Simulation summary

Stillinger-Weber (force field) gives CdHg4SeTe4 (space group Imm2) a cell volume V (20 atoms) of 649.9 Å³ and a volume per atom of 32.49 Å³.
LDA gives Cd1 Te2 Zn1 (space group No. 160) a cell volume V (hexagonal axes) of 360.4 Å³ and a number of atoms in the cell of 12.
r2SCAN+rVV10 gives Cs1 Ga4 Pt3 (space group No. 166) a cell volume V (hexagonal axes) of 523.0 Å³, a number of atoms in the cell of 24 and a volume per atom of 21.79 Å³.
rev-vdW-DF2 predicts that w-boron nitride has a cell volume V of 23.80 Å³ and a number of formula units Z of 2.
r2SCAN gives F1 K1 O2 Te1 (space group No. 8) a cell volume V (Z = 2) of 191.2 Å³.
r2SCAN predicts that CrNi5As (space group P4/mmm) has a cell volume V of 83.79 Å³ and a number of formula units Z of 1.
PBEsol gives Cs1 Li2 Mg2 O4 Rb1 (space group No. 8) a cell volume V of 288.7 Å³, a number of atoms in the cell of 20 and a volume per atom of 14.44 Å³.
r2SCAN+SOC gives Au1 Sr2 (space group No. 225) a cell volume V (12 atoms) of 439.5 Å³.
r2SCAN gives Al1 Fe3 Tb2 (space group No. 166) a cell volume V (hexagonal axes, Z = 3) of 312.8 Å³.
PBEsol gives Ge4 O1 Se7 (space group No. 1) a cell volume V of 307.5 Å³ and a number of formula units Z of 1.
r2SCAN+rVV10 gives Cu1 Po3 Th1 Tl1 (space group No. 63) a cell volume V (24 atoms) of 802.8 Å³.
HSE06 gives Cu2 Ga1 Ti1 (space group No. 123) (remark: doubtful: it relaxed to a cell whose proportions differ from the given one's by over 8%) a cell volume V of 56.30 Å³ and a number of atoms in the cell of 4.
HSE06 predicts that Hf2 Mn1 W3 (space group No. 166) has a cell volume V (hexagonal axes) of 307.2 Å³, a number of atoms in the cell of 18 and a volume per atom of 17.06 Å³.
r2SCAN predicts that In2 Mg1 Sc5 (space group No. 38) has a cell volume V (16 atoms) of 366.4 Å³ and a volume per atom of 22.90 Å³.
SevenNet-l3i5 (machine-learned potential) gives Mn2 Mo1 (space group No. 12) a cell volume V of 151.1 Å³ and a number of atoms in the cell of 12.
r2SCAN+rVV10 gives Ba5 O4 (space group No. 87) a cell volume V of 430.0 Å³ and a number of formula units Z of 2.
r2SCAN+rVV10 gives Al1 Ga1 Ge2 Si4 Te2 (space group No. 160) a cell volume V (hexagonal axes) of 736.2 Å³, a number of formula units Z of 3 and a volume per atom of 24.54 Å³.
PBEsol predicts that thallium indium disulfide-III has a cell volume V (8 atoms) of 185.6 Å³ and a volume per atom of 23.20 Å³.
PBEsol predicts that antifluorite Mg2Ge (space group Fm-3m) has a cell volume V of 257.2 Å³ and a number of atoms in the cell of 12.
TM predicts that Zr4CN (space group Cmmm) has a cell volume V of 197.9 Å³, a number of atoms in the cell of 12 and a volume per atom of 16.49 Å³.
PBEsol gives K1 La1 Se2 (space group No. 166) a cell volume V (hexagonal axes, Z = 3) of 375.8 Å³ and a volume per atom of 31.32 Å³.
r2SCAN predicts that Sr4CdCuP2As2 (space group Cm) has a cell volume V of 545.7 Å³ and a number of formula units Z of 2.
r2SCAN+rVV10 gives Sb16 Se3 (space group No. 166) a cell volume V (hexagonal axes, 57 atoms) of 1695 Å³.
HSE06 predicts that Mg1 O2 Zn1 (space group No. 156) has a cell volume V of 47.48 Å³ and a number of formula units Z of 1.
PET-OMat-S (machine-learned potential) gives Ag1 Co2 Ta2 (space group No. 127) a cell volume V (10 atoms) of 149.1 Å³.
MACE-MPA-0 (machine-learned potential) predicts that Fe1 Mn1 O1 S1 (space group No. 6) has a cell volume V of 66.39 Å³, a number of atoms in the cell of 4 and a volume per atom of 16.60 Å³.
PBEsol gives AuAgPd2In (space group Cm) a cell volume V of 167.7 Å³, a number of formula units Z of 2 and a volume per atom of 16.77 Å³.
PBE predicts that Ru3 Sn7 (space group No. 229) has a cell volume V of 850.0 Å³, a number of atoms in the cell of 40 and a volume per atom of 21.25 Å³.
r2SCAN predicts that Hf1 Te3 Ti2 (space group No. 190) has a cell volume V (Z = 2) of 265.5 Å³.
HSE06 gives Cu1 Li5 O4 (space group No. 12) a cell volume V of 186.7 Å³ and a number of formula units Z of 2.
rev-vdW-DF2 predicts that NbMoSe2Te2 (space group P-6m2) has a cell volume V (6 atoms) of 140.1 Å³.
r2SCAN predicts that CrFe5Ir2N2 (space group I4/mmm) (remark: doubtful: the cells may be in different spin or electronic states, so their differences needn't come from the stated change) has a cell volume V (20 atoms) of 227.1 Å³ and a volume per atom of 11.36 Å³.